Simulation summary

compound & symmetry & system & expt. & functional & result \\
\hline
Al$_{2}$BInN$_{4}$ & P-42m & - & - & PBEsol on HSE06 bands + SOC & hole mobility perpendicular to the c axis at room temperature 118.2 cm² V⁻¹ s⁻¹; c-axis μ$_{p}$ at room temperature 348.6 cm² V⁻¹ s⁻¹; 300 K mobility of holes in the loading direction 348.6 cm² V⁻¹ s⁻¹; average μ$_{h}$ normal to the stress axis at room temperature 118.2 cm² V⁻¹ s⁻¹ \\
Mn2VF6 & P42/mnm & - & - & r2SCAN+U & calculated E$_{g}$ (direct) 2.01 eV \\
AlH$_{6}$Li$_{2}$Na & C2/c & - & - & r2SCAN & density ρ 1.28 g/cc; energy above the convex hull of competing phases 16 meV/atom; atomisation energy per atom 2.49 eV atom⁻¹ \\
NaO$_{3}$RbSi & P2$_{1}$ & - & - & HSE06 & calculated E$_{g}$ (direct) 5.81 eV \\
B1 potassium chloride & - & - & shear modulus 10 GPa, Young's modulus 25 GPa (cubic, 293 K, polycrystal average from single-crystal data), C11 40.5 GPa (B1, single crystal, 298 K, adiabatic), C12 6.6 GPa (single crystal, 300 K, adiabatic), C44 6.33 GPa (NaCl structure, single crystal, 298 K, adiabatic, ultrasonic) & PBEsol & G$_{H}$ 10.16 GPa; isotropic Young's modulus in the Voigt–Reuss–Hill (VRH) scheme 25.90 GPa; elastic constant C$_{11}$ 45.13 GPa; elastic constant C$_{12}$ 6.14 GPa; elastic constant C$_{44}$ 6.36 GPa \\
GeSiSn$_{2}$ & P-4m2 & +3% axial strain in the [001] direction & - & RPBE & calculated E$_{gap}$ 0.00 eV \\
Al$_{3}$In$_{3}$N$_{8}$Sc$_{2}$ & Cmm2 & - & - & SCAN & calculated minimum direct band gap 1.875 eV \\
GeO$_{4}$Si(110) surface & C222$_{1}$ & slab thickness = 5.0 Å & - & PBE0@PBE & conduction band minimum below the vacuum level 3.17 eV \\